Task: estimate the MACE-MPA-0 (machine-learned potential) result for BaTeO4 [I41/a].
Answer: unit cell volume (Z = 4) 431.1 Å³ and volume per atom 17.96 Å³

Q: What does r2SCAN give for Ca2AuSi2 [C2/m]?
A: The unit cell volume is 446.0 Å³, the number of formula units Z is 4 and the volume per atom is 22.30 Å³.

Q: What does r2SCAN give for ErOsGa3 [Pm-3m]?
A: The unit-cell volume is 256.2 Å³ and the number of atoms in the cell is 15.

Task: estimate the r2SCAN result for ScHfZrIn [P4/nmm].
Answer: unit-cell volume (Z = 2) 179.1 Å³

Q: What does HISS give for Rb2AuH5 [I4mm]?
A: The unit-cell volume is 318.4 Å³ and the number of atoms in the cell is 16.

Task: estimate the r2SCAN result for ScTi6C3O6 [P-31m].
Answer: unit-cell volume (16 atoms) 174.7 Å³

Task: estimate the BLYP result for ordered Rb0.5K0.5MnCl3 [Cmmm].
Answer: unit cell volume (20 atoms) 534.2 Å³ and volume per atom 26.71 Å³

Task: estimate the optB86b-vdW result for Au2Sb3 [R-3m].
Answer: volume of the unit cell (hexagonal axes, Z = 6) 733.2 Å³

Task: estimate the MACE-MPA-0 (machine-learned potential) result for Pd2NiIn [P4/mmm].
Answer: cell volume V 61.88 Å³ and number of formula units Z 1

Q: What does r2SCAN give for La4Pd5Au2 [P2/m]?
A: The volume of the conventional unit cell (11 atoms) is 256.2 Å³.

Task: estimate the PBE result for GeO2 [I-4m2].
Answer: unit cell volume 426.4 Å³ and number of formula units Z 8

Task: estimate the HSE06 result for CoIn [Pm-3m] (remark: doubtful).
Answer: unit-cell volume (Z = 1) 34.99 Å³

Task: estimate the PET-OMAD-S (machine-learned potential) result for ordered Zn0.875Cd0.125S0.5Se0.375Te0.125 [Pm].
Answer: unit cell volume (16 atoms) 353.6 Å³

Task: estimate the PET-MAD-S 1.6 (machine-learned potential) result for Ti3VC2N2 [R3m].
Answer: volume of the conventional unit cell (hexagonal axes, Z = 3) 230.8 Å³

Q: What does PET-OMAD-S (machine-learned potential) give for CaAg2La [Fm-3m]?
A: The unit-cell volume (16 atoms) is 413.3 Å³.

Task: estimate the rev-vdW-DF2 result for TaPt2Se3Te3 [P3m1].
Answer: unit cell volume 217.4 Å³ and number of atoms in the cell 9

Q: What does r²SCAN+rVV10 give for SO2ClF [Pca21]?
A: The unit cell volume is 700.8 Å³ and the number of formula units Z is 8.

Task: estimate the rev-vdW-DF2 result for Sr4Se3 [R-3m].
Answer: unit cell volume (hexagonal axes) 731.0 Å³ and number of formula units Z 3

Q: What does r²SCAN+rVV10 give for ScCr2NbS6 [R-3]?
A: The volume of the unit cell (hexagonal axes, 30 atoms) is 577.2 Å³ and the volume per atom is 19.24 Å³.

Q: What does r2SCAN give for AuScOSe [P2221]?
A: The cell volume V is 317.0 Å³ and the number of atoms in the cell is 16.

Task: estimate the r2SCAN result for Lu5Ge3 [P63/mcm].
Answer: unit-cell volume 364.2 Å³ and number of atoms in the cell 16

Task: estimate the r²SCAN+U result for Ni2(TeO3)Cl2 [P21/m].
Answer: cell volume (16 atoms) 264.0 Å³

Task: estimate the r2SCAN result for BaIrAl4 [Pmma].
Answer: unit-cell volume (Z = 2) 259.7 Å³

Task: estimate the PBE+U result for Ba4La2Fe6O13 [Fmmm].
Answer: cell volume (100 atoms) 1589 Å³ and volume per atom 15.89 Å³

Q: What does rVV10 give for Al2SeSI2 [P-1] (remark: doubtful: it relaxed to a cell whose proportions differ from the given one's by over 8%)?
A: The unit cell volume is 374.0 Å³ and the number of atoms in the cell is 12.

Task: estimate the rMS-RPBEl result for Sr2AgAs [R-3m].
Answer: unit-cell volume (hexagonal axes, Z = 3) 433.9 Å³

Task: estimate the r2SCAN result for MnP2O6 [I-42m].
Answer: unit cell volume 729.7 Å³ and number of atoms in the cell 36

Task: estimate the r2SCAN result for Ba2PbAs2O6 [R-3m].
Answer: unit-cell volume (hexagonal axes) 571.9 Å³ and number of formula units Z 3

Task: estimate the HISS result for Fr2CuAgO4 [Amm2].
Answer: conventional cell volume 383.2 Å³ and number of formula units Z 2

Q: What does r2SCAN give for Sc2CuSi2 [C2/m]?
A: The unit-cell volume (20 atoms) is 330.6 Å³.

Q: What does r2SCAN give for NbNi8 [I4/mmm]?
A: The unit cell volume (18 atoms) is 201.1 Å³.

Task: estimate the r2SCAN result for Y12Ru3In2 [I4/mmm].
Answer: unit cell volume (Z = 2) 935.3 Å³